Q: What does r²SCAN+rVV10 give for Hg3Tl6Se2S (space group C2/m)?
A: The mean Bader effective charge QB of Hg is -0.08 e, the mean Bader effective charge QB of Tl is 0.48 e, the mean Bader effective charge QB of Se is -0.84 e and the mean Bader effective charge QB of S is -0.94 e.

Q: What does HSE03 give for Ni2RhAl3 (space group P3m1)?
A: The computed Eg is 0.00 eV.

Q: What does r2SCAN meta-GGA give for 1T-PdSe2 (space group P-3m1) (under uniaxial strain of -1.2% in the [0001] direction)?
A: The density of electronic states g(E) within roughly 0.2 eV on either side of the Fermi level is 0.374 states/eV per atom, the average Fermi velocity is 5.109 10⁵ m/s, the E(ε) − E(0) is 0.310 meV atom⁻¹ and the σ (uniaxial, tension positive) is -0.391 GPa.

Task: estimate the a dielectric-dependent hybrid + spin-orbit coupling result for the β-Ga0.75Al1.25O3/β-Ga0.5Al1.5O3 heterojunction, (001) orientation, at the in-plane lattice constant of β-Ga0.75Al1.25O3 (remark: this method failed a lab check: barrier for holes).
Answer: valence band offset of the first layer with respect to the second layer 0.087 eV

Q: What does HSE06 hybrid DFT give for EuHfS3 (space group Pnma)?
A: The computed minimum direct band gap is 1.22 eV.

Task: estimate the GFN1-xTB (tight binding) result for wurtzite BP (space group P6_3mc) (ε_biax = +0.75% in the (11-20) plane).
Answer: lowest optical-branch frequency at the BZ center (negative for an imaginary mode) 193.1 cm-1

Q: What does r²SCAN+rVV10 give for C12H6N2S4 (space group P2_1/c)?
A: The hole mass along an axis tilted 27° from [101] is 1.2 m0, the hole eff. mass (b direction) is 1.6 m0 and the hole mass along an axis tilted 17° from [10−1] is 36 m0.

Q: What does r2SCAN meta-GGA give for Sc3IrB7 (space group Cmcm)?
A: The incompressibility is 208 GPa.